First-principles data

Formula	Space group	Method	Remark	Result
Ag2AlTi2S6	C2/m	r2SCAN	-	electron effective mass for density of states calculations 2.6 m0; CB effective density of states at 300 K 1e+20 per cm³; energy of the next same-spin conduction band above the lowest conduction band 0.19 eV; effective mass of holes 3.1 m0; density of states effective mass of holes 8.1 m0; effective density of states at the valence band edge at 300 K 5.8e+20 per cm³
hexagonal In3Mg3PtRh2	P-62m, #189	r2SCAN	metallic, and in good metals electrons carry most of the heat	electronic contribution to the thermal conductivity at 300 K (Wiedemann–Franz law) 38 W/(m·K); ratio of bulk modulus to shear modulus 2.55; longitudinal speed of sound 4.33 km/s; vt 2.20 km/s; average elastic wave velocity vm 2.46 km/s; T_Debye 281 K; κph,min 0.72 W/(m·K)
rhombohedral Cr2H6In3O14Rb	R-3m, #166	r2SCAN	-	electric field gradient Vzz at Rb -2.60 ×10²¹ V/m²; Rb-site field-gradient asymmetry parameter 0.00; Rb quadrupolar coupling magnitude 8.41 MHz; highest zero-field quadrupole resonance frequency of the Rb nuclei 4.20 MHz; electric field gradient Vzz at In 9.17 ×10²¹ V/m²; In-site field-gradient asymmetry parameter 0.32
cubic AsAu4Ca	F-43m, #216	r2SCAN	-	reflectivity at 450 nm 55 %; reflectivity at 550 nm 57 %; reflectivity at 633 nm 53 %; reflectivity at 650 nm 52 %